DFT results

crystal	symmetry	system	observed	method	remark	result
AgAuCuTe6Y3	#1	-	-	HSE06	-	formation energy -1.09 eV per atom
C10H12CuN4O6S2	#2	-	-	r²SCAN+rVV10	-	net magnetic moment 0.03 μB per atom
Fe4NbSn	#216	-	-	r2SCAN	-	unscreened plasma energy of free electrons 1.62 eV; lowest plasmon 18.18 eV; sunlight absorbed by an opaque piece 40 %; daylight through a 10 nm film 18 %; mean interband ε2 from 800 to 2500 nm 50
Ag4AlIn2	#8	-	-	r2SCAN	-	shear modulus 14.9 GPa; Young's modulus 42.2 GPa; Poisson ratio 0.41; density 8.65 g/cm³; hydrostatic bulk modulus 79.5 GPa; universal anisotropy index 4.1
ordered Hg0.2Cd0.4Zn0.4	#166	-	-	r²SCAN+rVV10	-	theoretical band gap 0.00 eV
CuPdZn2	#59	-	-	r2SCAN	-	plasma frequency 7.99 eV; rms Fermi velocity 10.5 ×10⁵ m/s; resistivity times mean free path 8.46 ×10⁻¹⁶ Ω m²; lowest plasma frequency 6.70 eV; highest plasma frequency 8.92 eV; resistivity times mean free path along best axis 7.03 ×10⁻¹⁶ Ω m²
CuNi9O10	#2	at 300 K	-	r²SCAN+U	-	lattice thermal conductivity within one 100 nm grain (a) 8.9 W/(m K); lattice thermal conductivity within one 100 nm grain (b) 8.1 W/(m K); lattice thermal conductivity within one 100 nm grain (c) 7.8 W/(m K)
Al2O3	#61	-	Al2O3 (sapphire, R-3c): density = 3.98 g/cm³ (293 K)	r2SCAN	-	density 4.026 g/cm³; mean distance to the nearest neighbour 1.851 Å; lattice constant a 4.782 Å; lattice constant b 5.042 Å; lattice constant c 13.96 Å; mean distance from the Al site to its 6 nearest neighbours 1.919 Å
TaNbInC	P-6m2	Zr substituting for Ta, 1 in 8	-	HSE06	-	density of states within about 0.4 eV of the Fermi level 0.337 states/eV per atom
CuHg2AlS4	I-4	Al vacancy, in the growth that favours it most	-	r²SCAN with HSE06 band edges	-	formation energy with Fermi level at valence band top (charge +1) 1.45 eV; formation energy with Fermi level at valence band top (charge -3) 4.51 eV
BeCd4S5	#82	+0.75% biaxial strain in the (001) plane	-	HSE06	-	volume 22.8 Å³ per atom
RbScSSe	R3m	-	-	WC	doubtful: it includes the strain energy of another functional's geometry	formation energy -1.71 eV per atom